Simulation summary

r2SCAN run on SrPtIn in P-62m, No. 189 finished: reflectance (450 nm) = 38 %, reflectance (550 nm) = 54 %, reflectance (633 nm) = 57 %, reflectance (650 nm) = 58 %
r2SCAN run on SrCuAl in P4/nmm, No. 129 finished: reflectance (450 nm) = 57 %, reflectance (550 nm) = 66 %, reflectance (633 nm) = 70 %, reflectance (650 nm) = 69 %
r2SCAN run on Sr3Ga2Ge2 in C2/m, No. 12 finished: reflectance (450 nm) = 43 %, reflectance (550 nm) = 42 %, reflectance (633 nm) = 39 %, reflectance (650 nm) = 40 %
r2SCAN run on Y3Mg7Pt4 in C2/m finished: reflectance (450 nm) = 53 %, reflectance (550 nm) = 63 %, reflectance (633 nm) = 67 %, reflectance (650 nm) = 67 %
r2SCAN run on VGaAl in I4/mmm, No. 139 finished: reflectance (450 nm) = 50 %, reflectance (550 nm) = 47 %, reflectance (633 nm) = 49 %, reflectance (650 nm) = 48 %
r2SCAN run on AgAu5Zn2 in Pbam finished: reflectance (450 nm) = 50 %, reflectance (550 nm) = 60 %, reflectance (633 nm) = 82 %, reflectance (650 nm) = 84 %
r2SCAN run on CaNi2Zn3 in P6/mmm, No. 191 finished: reflectance (450 nm) = 59 %, reflectance (550 nm) = 51 %, reflectance (633 nm) = 47 %, reflectance (650 nm) = 48 %
r2SCAN run on Ba4CaAl5Sn in P-6m2, No. 187 finished: reflectance (450 nm) = 49 %, reflectance (550 nm) = 50 %, reflectance (633 nm) = 53 %, reflectance (650 nm) = 53 %
r2SCAN run on Sr2MgAu4Ge3 in P-4m2 finished: reflectance (450 nm) = 48 %, reflectance (550 nm) = 55 %, reflectance (633 nm) = 50 %, reflectance (650 nm) = 50 %
r2SCAN run on MgRh2In in Fm-3m finished: reflectance (450 nm) = 51 %, reflectance (550 nm) = 55 %, reflectance (633 nm) = 54 %, reflectance (650 nm) = 54 %
r2SCAN run on Y3NiPt2Sn3 in P-62m, No. 189 finished: reflectance (450 nm) = 44 %, reflectance (550 nm) = 47 %, reflectance (633 nm) = 55 %, reflectance (650 nm) = 56 %
r2SCAN run on ScMgAg4 in Cmmm, No. 65 finished: reflectance (450 nm) = 45 %, reflectance (550 nm) = 49 %, reflectance (633 nm) = 51 %, reflectance (650 nm) = 52 %